Calculated properties

ZnTiN2 (P3m1, #156) by HSE06+D3 → unit cell volume 40.96 Å³, number of atoms in the cell 4
K2TlPO4 (Imm2, #44) by r2SCAN → unit cell volume (16 atoms) 275.5 Å³, volume per atom 17.22 Å³
CrCo5Ga4 (P4/mmm) by PBEsol → volume of the conventional unit cell 114.1 Å³, number of formula units Z 1
HfSnO4 (Pm, #6) by r2SCAN → cell volume 69.66 Å³, number of formula units Z 1, volume per atom 11.61 Å³
Li4CoTiO6 (C2, #5) by r2SCAN+U → volume of the unit cell 202.3 Å³, number of atoms in the cell 24, volume per atom 8.430 Å³
Rb3TaTe4 (I-43m, #217) by r2SCAN+rVV10 → cell volume 665.9 Å³, number of formula units Z 2, volume per atom 41.62 Å³
Pb4SeSTe2 (P4/mmm) by GFN1-xTB (tight binding) → unit cell volume 221.3 Å³, number of formula units Z 1
Mn2B5 (P63/mmc, #194) by r2SCAN → unit-cell volume 103.7 Å³, number of formula units Z 2
Rb3Np(PO4)2 (C2/m, #12) by r2SCAN → volume of the conventional unit cell (Z = 2) 476.3 Å³
Ba3GeTe4 (Pm-3m) by PBEsol → volume of the conventional unit cell 313.4 Å³, number of formula units Z 1, volume per atom 39.18 Å³
BaClF (F-43m, #216) by r2SCAN0 → unit cell volume 324.1 Å³, number of atoms in the cell 12
TlBaI3 (R3c) by PBE → cell volume V (hexagonal axes, 30 atoms) 1605 Å³
NbPd2Al (P4/mmm, #123) by LDA → cell volume V (4 atoms) 58.14 Å³, volume per atom 14.53 Å³
AgMgPS2O2 (C2, #5) by LAK → cell volume 266.8 Å³, number of formula units Z 2
PtNi4 (I4/m, #87) by EAM (force field) → unit cell volume 113.0 Å³, number of atoms in the cell 10
Cs2NaCuCl4 (Fddd, #70) by PBE → unit cell volume 2168 Å³, number of formula units Z 8, volume per atom 33.87 Å³
Y3Co2Si3 (C2/m) by MACE-MPA-0 (machine-learned potential) → cell volume 301.6 Å³, number of formula units Z 2
TiMo7 (P4/mmm, #123) by PBEsol → unit-cell volume (8 atoms) 121.9 Å³, volume per atom 15.24 Å³
Mg3TeF4 (P-4m2, #115) by r2SCAN+rVV10 → unit cell volume (Z = 1) 136.5 Å³, volume per atom 17.06 Å³
Ag2TeO4 (Fddd, #70) by PBEsol → cell volume (Z = 8) 862.8 Å³
Sr2ThAg2S5 (C2/m, #12) by HSE06 → unit-cell volume 490.0 Å³, number of atoms in the cell 20, volume per atom 24.50 Å³
Cu2Al (Fm-3m, #225) by MS2 → unit cell volume (Z = 4) 177.3 Å³, volume per atom 14.78 Å³
Hf2Pd (I4/mmm, #139) by r2SCAN → volume of the conventional unit cell 115.6 Å³, number of formula units Z 2, volume per atom 19.27 Å³
C7H10N2O (Pca21) by r2SCAN+rVV10 → unit cell volume 656.8 Å³, number of formula units Z 4
RbMgH2F (P4/mmm, #123) by PBEsol → cell volume (5 atoms) 67.43 Å³
Sc2Ti2BiSb (I4mm) by PBEsol → unit-cell volume (12 atoms) 250.2 Å³
Ba2LaNbS6 (C2/m, #12) by PBE → unit-cell volume 549.1 Å³, number of atoms in the cell 20, volume per atom 27.45 Å³
CaPb2F6 (Immm, #71) by r2SCAN+rVV10 → unit-cell volume (Z = 2) 283.5 Å³, volume per atom 15.75 Å³
KCu3O2 (P2) by N12 → cell volume V 192.1 Å³, number of atoms in the cell 12, volume per atom 16.01 Å³
Zn2SeTe (P-4m2, #115) by r2SCAN → volume of the conventional unit cell 102.3 Å³, number of formula units Z 1
Nb2MnFeIr2Al2 (P-4m2, #115) by PBEsol → volume of the unit cell (8 atoms) 111.3 Å³, volume per atom 13.91 Å³
PtMoSe4 (C2/m, #12) by rVV10 → conventional cell volume (12 atoms) 266.4 Å³